Computed values

As2 Cs1 Mg4 Sb1 in No. 123
functional: HSE06
unit cell volume: 231.8 Å³
number of formula units Z: 1
volume per atom: 28.97 Å³

Bi3 In4 S8 Sb1 in No. 166
functional: PBEsol
unit cell volume (hexagonal axes): 1194 Å³
number of atoms in the cell: 48

Au4 Cd3 Sc2 in No. 164
functional: HSEsol
unit cell volume: 167.9 Å³
number of formula units Z: 1
volume per atom: 18.65 Å³

Cl6 K1 Pb1 Rb2 in No. 14
functional: r²SCAN+rVV10
unit cell volume (20 atoms): 646.2 Å³

Mg2 O5 Zn3 in No. 44
functional: SevenNet-0 (machine-learned potential)
unit cell volume: 247.6 Å³
number of formula units Z: 2

I1 Se8 V2 in No. 97
functional: PET-MAD-S 1.6 (machine-learned potential)
unit cell volume (44 atoms): 1185 Å³

Cd3 Hg3 Mg2 Se8 in No. 16
functional: vdW-DF-cx
unit cell volume: 458.0 Å³
number of formula units Z: 1

Pb1 Se1 in No. 63
functional: LDA
unit cell volume: 212.8 Å³
number of formula units Z: 4

Al2 Co1 Pd4 Pt2 in No. 8
functional: r²SCAN
unit cell volume (Z = 2): 256.9 Å³

F12 H12 Hf1 O4 W1 in No. 12
functional: r²SCAN+rVV10
unit cell volume: 577.8 Å³
number of formula units Z: 2
volume per atom: 9.630 Å³

Ca1 Cl2 S1 Sr1 in No. 10
functional: r²SCAN+D3(BJ)
unit cell volume: 275.1 Å³
number of formula units Z: 2

Cu3Ni in P-6m2
functional: PBEsol
unit cell volume: 44.25 Å³
number of formula units Z: 1
volume per atom: 11.06 Å³

Al1 Ba1 O4 Pr1 in No. 63
functional: MACE-MPA-0 (machine-learned potential)
unit cell volume: 384.4 Å³
number of atoms in the cell: 28
volume per atom: 13.73 Å³

Ce1 Ge2 Sb1 Ti2 in No. 99
functional: PBE
unit cell volume: 130.1 Å³
number of atoms in the cell: 6

Al1 Cu1 Ni3 Ti1 in No. 38
functional: r²SCAN
unit cell volume (12 atoms): 143.5 Å³
volume per atom: 11.96 Å³

Ga2 Mn3 Zn1 in No. 123
functional: r²SCAN
unit cell volume (6 atoms): 84.48 Å³

Ge2 Hf1 Pt2 in No. 139
functional: HSE06
unit cell volume (10 atoms): 173.7 Å³
volume per atom: 17.37 Å³

Ag2 Al4 Ni1 in No. 166
functional: LAK
unit cell volume (hexagonal axes, 21 atoms): 345.1 Å³

Se2 V1 in No. 187
functional: r²SCAN+D3(BJ)
unit cell volume (Z = 4): 243.6 Å³

Al1 Dy1 O3 in No. 167
functional: PET-OMat-S (machine-learned potential)
unit cell volume (hexagonal axes, Z = 6): 310.0 Å³
volume per atom: 10.33 Å³

LuAgOS in Cmme
functional: HSE06
unit cell volume (Z = 4): 276.3 Å³

Ag5IO6 in R-3c
functional: r²SCAN+D4
unit cell volume (hexagonal axes): 968.4 Å³
number of atoms in the cell: 72

Na2PdC2 in P-3m1
functional: PBE
unit cell volume: 92.28 Å³
number of formula units Z: 1
volume per atom: 18.46 Å³

Hg2 Mo2 O7 in No. 2
functional: r²SCAN
unit cell volume (22 atoms): 395.8 Å³
volume per atom: 17.99 Å³